1. brookite (titanium dioxide), sheared by +6.75% between the [010] and [001] axes: r2SCAN electron effective mass 1.97 mₑ [experiment: unstrained TiO2 (anatase, I41/amd): electron mass 1 m_e (smallest effective mass, slightly oxygen-deficient)]
2. CoOs(NH₃)₆(SCN)₆ in P1̄: r2SCAN+rVV10 electron effective mass 47.00 mₑ
3. carbon dioxide-III in Cmce, at 6 GPa: r2SCAN+D3(BJ) electron effective mass 1.17 mₑ
4. rubidium beryllium manganese chloride RbBe₂MnCl₈ in P1̄: r2SCAN+U+rVV10 electron effective mass 2.00 mₑ
5. InO(OH) in P213: r2SCAN electron effective mass 0.24 mₑ
6. thallium samarium selenide TlSmSe₂ in R3̄m: r2SCAN+rVV10 electron effective mass 0.71 mₑ
7. Bi2MgO4 in P42/mbc: r2SCAN electron effective mass 1.30 mₑ
8. C3H12AlN in R3m: SCAN+rVV10 (remark: doubtful) electron effective mass 1.69 mₑ